Simulation summary

* TaNiCo2Cu2 (Imm2, #44): DFT-PBEsol unit cell volume 141.2 Å³, number of formula units Z 2
* ZrCoZn5 (P4/mmm, #123): DFT-PBEsol cell volume (7 atoms) 107.2 Å³, volume per atom 15.31 Å³